DFT results

Ti2OsO6 (space group P21/c); r2SCAN+U; magnetic moment 0.00 μB/formula unit